Computed values

Cs<sub>4</sub>O<sub>4</sub>Sn (P-42<sub>1</sub>c, No. 114) by r²SCAN => formation energy from the elements -1.6 eV/atom
Cu8In (P-31m) by r²SCAN => formation energy from the elements 0.0 eV/atom
MoBr3Cl (C2/m) by r2SCAN+U+rVV10 => formation energy from the elements -0.7 eV/atom
CsCuZrTe2S (Cmcm) by r2SCAN+rVV10 => formation energy from the elements -1.1 eV/atom
LiLuSTe (P3m1, No. 156) by LDA+SOC => formation energy from the elements -1.6 eV/atom
LiO<sub>2</sub>Ta (P6<sub>3</sub>/mmc, No. 194) by r²SCAN => formation energy from the elements -2.6 eV/atom
As<sub>2</sub>Au<sub>3</sub>CsKRb (R3m, No. 160), 1/1 superlattice by PET-OMAD-S+D3(BJ) (machine-learned potential) => formation energy from the elements -0.4 eV/atom
O<sub>18</sub>Ta<sub>2</sub>Ti<sub>4</sub>Zn<sub>5</sub> (R-3, No. 148) by r2SCANh => formation energy from the elements -2.7 eV/atom